Computed values

NaLiIn$_2$Te$_4$ (space group R$\bar{3}$m, #166), start: HSE06 by G0W0@HSE06 → minimum direct G0W0 band gap (HSE06 starting point) 1.04 eV, smallest vertical gap relative to the band gap E$_g$, both from HSE06-based G₀W₀ 0.33 eV